Calculations on Ge on C's site next to Sn on C's site in C (Fd-3m) with DFT-HSE06 (remark: Ge_C–Sn_C(+2) may not be converged) yield a binding energy of the complex (energy cost of separating the pair) for (Ge_C-Sn_C)^2+ formed from Ge_C^0 + Sn_C^0 + 2 h⁺ of -1.77 eV.

Calculations on B-site Mg neighboring a B vacancy defect in hexagonal boron nitride with DFT-HSE06 (remark: Mg_B–v_B(-4) may not be converged; Mg_B–v_B can rearrange into a lower defect; v_B(-3) may not be converged; v_B can rearrange into a lower defect) yield a binding energy of the complex (energy cost of separating the pair) for (Mg_B-Vac_B)^4- formed from Mg_B^- + Vac_B^3- of 0.24 eV.

With DFT-HSE06, we obtain for Si-site B neighboring a F interstitial defect in zincblende Si0.5Ge0.5 (F-43m, #216) (alloy in an ordered configuration) (remark: B_Si–F_i(0) can rearrange into a lower defect; B_Si–F_i can rearrange into a lower defect; B_Si(-1) can rearrange into a lower defect; F_i(+1) can rearrange into a lower defect; F_i can rearrange into a lower defect) a binding energy of the complex (energy cost of separating the pair) for EF at the VBM of 0.51 eV.

With DFT-r2SCAN, we obtain for Ga-site Ge neighboring N-site P in wurtzite gallium(III) nitride a binding energy of the complex (energy cost of separating the pair) for (Ge_Ga-P_N)^+ formed from Ge_Ga^+ + P_N^0 of 0.14 eV.

With DFT-HSE06, we obtain for Se-site Cl neighboring W-site Ta in 2H-tungsten diselenide a binding energy of the complex (energy cost of separating the pair) for EF at the VBM of 0.70 eV, a binding energy of the complex (energy cost of separating the pair) for EF at midgap of 0.70 eV, a binding energy of the complex (energy cost of separating the pair) for EF at the CBM of 0.50 eV and a binding energy of the complex (energy cost of separating the pair) for neutral defects of 1.95 eV.

With DFT-r2SCAN, we obtain for Hf-site Al neighboring a Li interstitial defect in monoclinic hafnia a binding energy of the complex (energy cost of separating the pair) for (Al_Hf-Li_i)^+ formed from Al_Hf^0 + Li_i^+ of 0.95 eV and a binding energy of the complex (energy cost of separating the pair) for (Al_Hf-Li_i)^0 formed from Al_Hf^- + Li_i^+ of 1.12 eV.

Calculations on Ga-site In neighboring a Ga vacancy defect in beta-gallium(III) oxide (C2/m, #12) with DFT-HSE06 (remark: In_Ga–v_Ga can rearrange into a lower defect; v_Ga can rearrange into a lower defect) yield a binding energy of the complex (energy cost of separating the pair) for neutral defects of 0.00 eV.

Calculations on Zn-site In neighboring Zn-site Mg in B4 zinc(II) oxide with DFT-HSE06 yield a binding energy of the complex (energy cost of separating the pair) for EF at the VBM of 0.00 eV, a binding energy of the complex (energy cost of separating the pair) for EF at midgap of 0.00 eV, a binding energy of the complex (energy cost of separating the pair) for EF at the CBM of 0.00 eV and a binding energy of the complex (energy cost of separating the pair) for neutral defects of 0.00 eV.